[r2SCAN+rVV10] Br4I3Ta3Te (P3m1): layer step in vacuum level = 0.29 eV, layer thickness between outermost nuclei = 3.82 Å, layer strain when freed = 0.0 %, layer spacing in the crystal = 6.80 Å, shortest contact between layers = 3.69 Å